{"compound": "Sc2SnTe4", "space_group": "R-3m, No. 166", "method": "rVV10", "conventional cell volume (hexagonal axes, Z = 3) [Å³]": 665.8, "volume per atom [Å³]": 31.71}
{"compound": "As3Pt10Te17", "space_group": "Cm, No. 8", "method": "r2SCAN", "conventional cell volume [Å³]": 1497, "number of atoms in the cell": 60}
{"compound": "GeO4Zr", "space_group": "Cmmm, No. 65", "method": "PBEsol", "conventional cell volume [Å³]": 133.6, "number of atoms in the cell": 12, "volume per atom [Å³]": 11.13}
{"compound": "In3Mn2", "space_group": "P4/m, No. 83", "method": "r2SCAN", "remark": "not the ground state", "conventional cell volume [Å³]": 202.9, "number of formula units Z": 2, "volume per atom [Å³]": 20.29}
{"compound": "Al4NSb3", "space_group": "Amm2", "method": "LDA", "conventional cell volume (16 atoms) [Å³]": 362.8, "volume per atom [Å³]": 22.67}
{"compound": "Cd3Mg3Sn2Zn4", "space_group": "I4/mmm, No. 139", "method": "PET-OMAD-S (machine-learned potential)", "conventional cell volume [Å³]": 465.8, "number of formula units Z": 2}
{"compound": "Mg2O3V", "space_group": "I4/mmm, No. 139", "method": "r2SCAN", "conventional cell volume [Å³]": 114.6, "number of formula units Z": 2}
{"compound": "AuIn2Pd8", "space_group": "Immm, No. 71", "method": "PBEsol", "conventional cell volume [Å³]": 356.3, "number of atoms in the cell": 22, "volume per atom [Å³]": 16.20}
{"compound": "HgMg3Se4", "space_group": "P-43m, No. 215", "method": "PBEsol", "conventional cell volume [Å³]": 214.2, "number of formula units Z": 1}
{"compound": "AlGaInN3", "space_group": "I4mm, No. 107", "method": "PBE", "conventional cell volume (12 atoms) [Å³]": 134.5}
{"compound": "AlBN2", "space_group": "Pmc21, No. 26", "method": "LDA", "conventional cell volume [Å³]": 62.66, "number of formula units Z": 2, "volume per atom [Å³]": 7.833}
{"compound": "AgAuIn2Mg2Te6", "space_group": "P1, No. 1", "method": "MACE-MPA-0+D3(BJ) (machine-learned potential)", "conventional cell volume [Å³]": 397.5, "number of formula units Z": 1}